DFT results

crystal	symmetry	system	theory	remark	result
Ni<sub>2</sub>TiMg	P4/mmm	-	r²SCAN	-	nearest neighbours (Ti–Ni) 2.51 Å; nearest neighbours (Mg–Ni) 2.74 Å
Al<sub>15</sub>AgNi<sub>2</sub>Ti<sub>3</sub>	Cm	-	DFT-LDA	-	density of states within about 0.4 eV of the Fermi level 0.521 states/eV per atom
Ga<sub>5</sub>As<sub>3</sub>Te<sub>3</sub>	Pmm2	-	r2SCAN+rVV10	-	states at Fermi level with spin-orbit coupling 0.008 per eV per atom
scheelite-type ScLiF<sub>4</sub>	-	calculated at 600 K	r²SCAN	-	lattice thermal conductivity (a) 3.0 W/(m K); lattice thermal conductivity (b) 3.0 W/(m K); lattice thermal conductivity (c) 3.2 W/(m K)
TaGaMnO<sub>6</sub>	P4<sub>2</sub>nm	-	r2SCAN+U	-	gap slope with pressure 25.1 meV/GPa; theoretical gap slope with log volume -5.87 eV; theoretical least direct gap slope with log volume -5.87 eV; log moment slope with log volume 0.55; hydrostatic bulk modulus 234 GPa
RhPSe	P2<sub>1</sub>3	point defect I<sub>Se</sub>	HSE	further charges may be stable	transition level above valence band (+1/0) 1.83 eV; transition level below conduction band (+1/0) 0.02 eV
SnGe<sub>2</sub>N<sub>4</sub>	R-3m	wavelength: 355, thickness: 2000, diameter: 50, bias: 3, gap: HSE06, bands: semilocal	HSE06, with r2SCAN's spin-orbit correction	-	theoretical band gap in the photodiode 3.06 eV
Ga<sub>7</sub>Zn<sub>5</sub>	C2/m	-	r²SCAN	-	states at the Fermi level 0.32 per eV per atom
TaNbAu2	Cmm2	-	r²SCAN	-	states at the Fermi level per eV per atom of its element (Ta 5d) 0.79; states at the Fermi level per eV per atom of its element (Nb 4d) 0.89; states at the Fermi level per eV per atom of its element (Au 5d) 0.12
Ga<sub>2</sub>Zn<sub>2</sub>Pt<sub>2</sub>Mg	R-3m	point defect Pd<sub>Pt</sub>, substituted fraction x = 1/8	optB88-vdW	-	density of states within about 0.4 eV of the Fermi level 0.262 states/eV per atom
InHg<sub>2</sub>AgSe<sub>4</sub>	Cm	-	r2SCAN+rVV10	-	states at Fermi level with spin-orbit coupling 0.006 per eV per atom
(010) IrMo<sub>2</sub>B<sub>2</sub> surface	Pnnm	B termination above Ir	r²SCAN	-	outer atoms move out from slab middle (B) -0.21 Å
AgPtPd<sub>2</sub>Mg<sub>4</sub>	R-3m	-	r²SCAN	-	electrons per atom (filled shells, Pd 4d) 9.7; band centre from the Fermi level (filled shells, Pd 4d) -3.10 eV; electrons per atom (filled shells, Pt 5d) 9.5; band centre from the Fermi level (filled shells, Pt 5d) -3.26 eV; electrons per atom (filled shells, Ag 4d) 9.9; band centre from the Fermi level (filled shells, Ag 4d) -5.57 eV
Ti<sub>2</sub>Pr<sub>2</sub>O<sub>5</sub>S<sub>2</sub>	I4/mmm	-	r²SCAN	-	isochoric specific heat at 298 K 0.432 J/(g K)
Hg<sub>2</sub>NaK<sub>3</sub>F<sub>9</sub>	P-3m1	-	r²SCAN	-	Curie temperature 124 K; mean field temperature 321 K; Curie Weiss temperature 288 K; magnon bandwidth 1360 meV
Pd<sub>6</sub>TiSc	P4/mmm	-	GGA-PBEsol	doubtful	density of states within about 0.2 eV of the Fermi level 0.535 states/eV per atom